* V2Cu2CaO8 (space group P-1, No. 2): r2SCAN+U unit-cell volume (13 atoms) 167.2 Å³
* SiGe7 (space group Pmm2, No. 25): PBE unit-cell volume (16 atoms) 377.6 Å³
* Pt2EuB2 (space group C2/c, No. 15): PBE+U unit-cell volume 310.0 Å³, number of atoms in the cell 20
* SnMgTe2 (space group P-3m1, No. 164): r2SCAN+rVV10 unit-cell volume (Z = 1) 117.8 Å³
* K2BC3N3 (space group Fdd2, No. 43): r2SCAN+rVV10 unit-cell volume (72 atoms) 1245 Å³, volume per atom 17.29 Å³
* RhNiAl2 (space group Fm-3m): PBEsol unit-cell volume (16 atoms) 200.9 Å³
* K2U7O22 (space group Pbam): r²SCAN unit-cell volume (Z = 2) 993.9 Å³, volume per atom 16.03 Å³
* K2S (dipotassium sulfide) (space group P-6, No. 174): r2SCAN+rVV10 unit-cell volume 647.9 Å³, number of atoms in the cell 21
* In4CuNi (space group P4/mmm, No. 123): r²SCAN unit-cell volume (6 atoms) 120.4 Å³, volume per atom 20.07 Å³
* PbCl2 (lead dichloride) (space group P21/m, No. 11): PBEsol unit-cell volume 173.0 Å³, number of formula units Z 2
* TbAu4Cd3 (space group Im-3m): r²SCAN unit-cell volume (16 atoms) 322.9 Å³
* CoFeLa2Si2 (space group P-4m2, No. 115): PBE unit-cell volume (6 atoms) 120.2 Å³
* Ga2Sb (space group P63/mmc): rSCAN unit-cell volume 131.8 Å³, number of formula units Z 2
* Au3CuTiZr (space group Imm2, No. 44): PBEsol unit-cell volume (24 atoms) 398.8 Å³
* GaAc2KSe5 (space group I4/mcm, No. 140): HSE06 unit-cell volume (Z = 4) 1069 Å³, volume per atom 29.70 Å³
* CaMg2Bi2 (space group P-3m1): r²SCAN unit-cell volume 150.1 Å³, number of atoms in the cell 5